{"formula": "ilmenite-type TiSnO3", "sg": "R-3, No. 148", "case": "mobile electrons", "xc": "HSE06 + SOC", "Seebeck coefficient at 900 K (doping 1e+18 per cm³) [μV/K]": -816, "Seebeck coefficient at 900 K (doping 1e+19 per cm³) [μV/K]": -617, "Seebeck coefficient at 900 K (doping 1e+20 per cm³) [μV/K]": -419, "Seebeck coefficient at 900 K (doping 1e+21 per cm³) [μV/K]": -219}
{"formula": "TbPdAs", "sg": "Pnma", "case": "electrons", "xc": "r2SCAN + SOC", "remark": "The undoped crystal's own electrons and holes change the coefficient by 10 μV/K or more up to 10¹⁹ per cm³ at 300 K, up to 10²⁰ at 600 K and up to 10²⁰ at 900 K, and the second set's often at heavier doping and lower temperature too. Those values hang on the overlap, and on giving electrons and holes the same relaxation time. r2SCAN can close a real gap. In the DFT code and without spin-orbit coupling, HSE06 gives these bands no gap", "Seebeck coefficient at 900 K (doping 1e+18 per cm³) [μV/K]": -22, "Seebeck coefficient at 900 K (doping 1e+19 per cm³) [μV/K]": -29, "Seebeck coefficient at 900 K (doping 1e+20 per cm³) [μV/K]": -90, "Seebeck coefficient at 900 K (doping 1e+21 per cm³) [μV/K]": -116}
{"formula": "Sr3Hf2TiO9", "sg": "P-3m1, No. 164", "case": "holes", "xc": "HSE06 + SOC", "Seebeck coefficient at 900 K (doping 1e+18 per cm³) [μV/K]": 838, "Seebeck coefficient at 900 K (doping 1e+19 per cm³) [μV/K]": 640, "Seebeck coefficient at 900 K (doping 1e+20 per cm³) [μV/K]": 442, "Seebeck coefficient at 900 K (doping 1e+21 per cm³) [μV/K]": 244}
{"formula": "cadmium metagermanate ilmenite", "case": "holes", "xc": "HSE06 + SOC", "Seebeck coefficient at 900 K (doping 1e+18 per cm³) [μV/K]": 917, "Seebeck coefficient at 900 K (doping 1e+19 per cm³) [μV/K]": 719, "Seebeck coefficient at 900 K (doping 1e+20 per cm³) [μV/K]": 521, "Seebeck coefficient at 900 K (doping 1e+21 per cm³) [μV/K]": 323}
{"formula": "tetragonal CsAgCl2", "case": "holes", "xc": "HSE06 + SOC", "Seebeck coefficient at 900 K (doping 1e+18 per cm³) [μV/K]": 762, "Seebeck coefficient at 900 K (doping 1e+19 per cm³) [μV/K]": 564, "Seebeck coefficient at 900 K (doping 1e+20 per cm³) [μV/K]": 365, "Seebeck coefficient at 900 K (doping 1e+21 per cm³) [μV/K]": 167}
{"formula": "neodymium aluminate", "sg": "R-3c, No. 167", "case": "holes", "xc": "r2SCAN + SOC", "Seebeck coefficient at 900 K (doping 1e+18 per cm³) [μV/K]": 866, "Seebeck coefficient at 900 K (doping 1e+19 per cm³) [μV/K]": 668, "Seebeck coefficient at 900 K (doping 1e+20 per cm³) [μV/K]": 470, "Seebeck coefficient at 900 K (doping 1e+21 per cm³) [μV/K]": 275}
{"formula": "calcium orthogermanate", "sg": "Fddd, No. 70", "case": "mobile electrons", "xc": "r2SCAN + SOC", "Seebeck coefficient at 900 K (doping 1e+18 per cm³) [μV/K]": -531, "Seebeck coefficient at 900 K (doping 1e+19 per cm³) [μV/K]": -334, "Seebeck coefficient at 900 K (doping 1e+20 per cm³) [μV/K]": -153}
{"formula": "LiB2N2H11", "sg": "P21/c, No. 14", "case": "mobile electrons", "xc": "HSE06 + SOC", "Seebeck coefficient at 900 K (doping 1e+18 per cm³) [μV/K]": -749, "Seebeck coefficient at 900 K (doping 1e+19 per cm³) [μV/K]": -550, "Seebeck coefficient at 900 K (doping 1e+20 per cm³) [μV/K]": -353, "Seebeck coefficient at 900 K (doping 1e+21 per cm³) [μV/K]": -160}